Calculated properties

Calculations on MgInF5 [#15] with DFT (r2SCAN) yield an average static dielectric constant of 7.0, an average polar phonon energy of 48 meV and an average phonon energy of 36 meV.
Calculations on ordered Ga0.5Al0.5N [#156] with DFT (r2SCAN) yield an average static dielectric constant of 8.9, an average polar phonon energy of 101 meV and an average phonon energy of 59 meV.
Calculations on Cu2BeSnTe4 [#82] with DFT (r2SCAN) yield an average static dielectric constant of 14.7, an average polar phonon energy of 24 meV and an average phonon energy of 20 meV.